Compound & Symmetry & Case & Functional & Largest ratio of power factor to scattering time at 300 K [×10¹⁰ W/(m K² s)] & Largest ratio of power factor to scattering time at 600 K [×10¹⁰ W/(m K² s)] & Largest ratio of power factor to scattering time at 900 K [×10¹⁰ W/(m K² s)] \\
\hline
CaZnO2 & No. 62 & conduction-band electrons & HSE06 + SOC & 2.5 & 6.9 & 12 \\
AlGeTe3 & P-31m & electrons & HSE06 + SOC & 26 & 59 & 86 \\